Simulation summary

* Ca$_{2}$FePt$_{4}$Ge$_{3}$ (space group #115): r²SCAN ρ 10.3 g/cm3